First-principles data

1. Ba3(PO4)2 in P21/c: r2SCAN stiffness coefficient c46 3.9 GPa
2. Co3Ru in #187, for T = 600 K: r2SCAN (remark: metallic, and in good metals electrons carry most of the heat; by PBEsol, their part is 46 W/(m K) at 300 K; the lattice part leaves out scattering by electrons, so may be too high) lattice contribution to the thermal conductivity 3.9 W/(m K), phonon thermal conductivity of the isotopically pure crystal 3.9 W/(m K), lattice thermal conductivity at a grain size of 100 nm 3.5 W/(m K), phonon thermal diffusivity D_ph 1.1 mm²/s, C_V/V 3.52 MJ/(m³ K), anharmonic phonon line width in % of frequency (heat-capacity-weighted average) 3.4